Ba3MgTiWO9 (P63mc) | r2SCAN | highest longitudinal piezoelectric constant e 0.30 C/m2 | maximum longitudinal piezoelectric coefficient d<sub>33</sub>* 1.4 pC/N | maximum shear piezoelectric response d<sub>shear</sub> 1.5 pC/N | magnitude of the hydrostatic piezoelectric coefficient d<sub>h</sub> 0.7 pC/N | effective g<sub>33</sub> along the optimum direction 7.0 mV m/N | maximum k_t² 0.2 %
Al<sub>2</sub>As<sub>2</sub>Cs<sub>2</sub>O<sub>7</sub> (No. 44) | r2SCAN | highest longitudinal piezoelectric constant e 0.38 C/m2 | maximum longitudinal piezoelectric coefficient d<sub>33</sub>* 14.9 pC/N | maximum shear piezoelectric response d<sub>shear</sub> 21.8 pC/N | magnitude of the hydrostatic piezoelectric coefficient d<sub>h</sub> 0.5 pC/N | effective g<sub>33</sub> along the optimum direction 218 mV m/N | maximum k_t² 3.4 %
Ca4Al6O12S (I-43m) | r2SCAN | highest longitudinal piezoelectric constant e 0.54 C/m2 | maximum longitudinal piezoelectric coefficient d<sub>33</sub>* 7.0 pC/N | maximum shear piezoelectric response d<sub>shear</sub> 12.2 pC/N | magnitude of the hydrostatic piezoelectric coefficient d<sub>h</sub> 0.0 pC/N | effective g<sub>33</sub> along the optimum direction 102 mV m/N | maximum k_t² 3.1 %
ZnV3O8 (Iba2) | r2SCAN+U and HSE06 | highest longitudinal piezoelectric constant e 0.18 C/m2 | maximum longitudinal piezoelectric coefficient d<sub>33</sub>* 1.7 pC/N | maximum shear piezoelectric response d<sub>shear</sub> 3.8 pC/N | magnitude of the hydrostatic piezoelectric coefficient d<sub>h</sub> 0.6 pC/N | effective g<sub>33</sub> along the optimum direction 16.6 mV m/N | maximum k_t² 0.2 %
FeO<sub>6</sub>RhSr (No. 149) | r2SCAN+U and HSE06 | highest longitudinal piezoelectric constant e 0.21 C/m2 | maximum longitudinal piezoelectric coefficient d<sub>33</sub>* 2.3 pC/N | maximum shear piezoelectric response d<sub>shear</sub> 4.9 pC/N | magnitude of the hydrostatic piezoelectric coefficient d<sub>h</sub> 0.0 pC/N | effective g<sub>33</sub> along the optimum direction 12.6 mV m/N | maximum k_t² 0.1 %
AlInMgS<sub>4</sub> (No. 82) | r2SCAN | highest longitudinal piezoelectric constant e 0.31 C/m2 | maximum longitudinal piezoelectric coefficient d<sub>33</sub>* 5.4 pC/N | maximum shear piezoelectric response d<sub>shear</sub> 11.4 pC/N | magnitude of the hydrostatic piezoelectric coefficient d<sub>h</sub> 0.0 pC/N | effective g<sub>33</sub> along the optimum direction 79.3 mV m/N | maximum k_t² 1.8 %
Ca<sub>3</sub>GaNa<sub>3</sub>P<sub>4</sub> (No. 186) | r2SCAN | highest longitudinal piezoelectric constant e 0.62 C/m2 | maximum longitudinal piezoelectric coefficient d<sub>33</sub>* 8.9 pC/N | maximum shear piezoelectric response d<sub>shear</sub> 10.7 pC/N | magnitude of the hydrostatic piezoelectric coefficient d<sub>h</sub> 0.2 pC/N | effective g<sub>33</sub> along the optimum direction 59.9 mV m/N | maximum k_t² 2.9 %
HfS<sub>5</sub>Sr<sub>2</sub>Zn (No. 36) | r2SCAN | highest longitudinal piezoelectric constant e 0.53 C/m2 | maximum longitudinal piezoelectric coefficient d<sub>33</sub>* 8.6 pC/N | maximum shear piezoelectric response d<sub>shear</sub> 8.0 pC/N | magnitude of the hydrostatic piezoelectric coefficient d<sub>h</sub> 6.8 pC/N | effective g<sub>33</sub> along the optimum direction 57.9 mV m/N | maximum k_t² 2.8 %